At the r2SCAN meta-GGA level, Mn6Zn2CN (space group P4/mmm) shows a unit cell volume (10 atoms) of 125.3 Å³.
According to r2SCAN meta-GGA, PdSnF6 (space group R-3m) has a cell volume V (hexagonal axes) of 311.1 Å³ and a number of atoms in the cell of 24.
According to GGA-PBE, cubic K2FeCl6 (space group Fm-3m, cubic) has a unit cell volume (Z = 4) of 962.3 Å³.
According to r2SCAN+rVV10, CsK2SrCl5 (space group Immm) has a unit-cell volume (Z = 2) of 629.8 Å³.
At the r2SCAN meta-GGA level, monoclinic MgZnFe2F10 (space group C2, monoclinic) (remark: not the ground state) shows a conventional cell volume of 343.5 Å³ and a number of formula units Z of 2.
According to GGA-PBEsol, Cu5Ge (space group C2/m) has a cell volume V of 142.2 Å³ and a number of atoms in the cell of 12.
At the r2SCAN meta-GGA level, monoclinic AgV4Se8 (space group C2/m, monoclinic) shows a cell volume (26 atoms) of 559.5 Å³ and a volume per atom of 21.52 Å³.
At the GGA-PBEsol level, orthorhombic RhCuAg2 (space group Cmmm, orthorhombic) shows a volume of the conventional unit cell of 116.5 Å³ and a number of formula units Z of 2.